DFT results

| formula | space group | functional | result |
|---|---|---|---|
| aluminum antimonide (AlSb) | F4̄3m | PBEsol | unit cell volume (8 atoms) 234.8 Å³ |
| BeTc | Pmma | PBEsol | unit cell volume 44.92 Å³; number of atoms in the cell 4 |